At the r²SCAN level, tetragonal YScIn2 intermetallic (space group P4/mmm, tetragonal) shows an electrons per atom (filled shells, Y 4d) of 2.3, a band centre from the Fermi level (filled shells, Y 4d) of -1.88 eV, an electrons per atom (filled shells, Sc 3d) of 1.8, a band centre from the Fermi level (filled shells, Sc 3d) of -1.36 eV, an electrons per atom (filled shells, In 5s) of 1.1 and a band centre from the Fermi level (filled shells, In 5s) of -5.82 eV.

According to r²SCAN, rhombohedral Ba2LaMg9 intermetallic (space group R-3m, rhombohedral) has an electrons per atom (filled shells, Ba 5p) of 6.0, a band centre from the Fermi level (filled shells, Ba 5p) of -13.99 eV, an electrons per atom (filled shells, La 5d) of 2.7, a band centre from the Fermi level (filled shells, La 5d) of -1.10 eV, an electrons per atom (filled shells, La 4f) of 0.1 and a band centre from the Fermi level (filled shells, La 4f) of -0.68 eV.